DFT results

the study of a defect (r²SCAN, along one configuration coordinate) gives Pt on Ag's site in Ag2CdSiS4 (Pmn21) a width of the defect's emission band at half its height, at 300 K of 0.40 eV and a defect's Huang-Rhys factor of 26.9.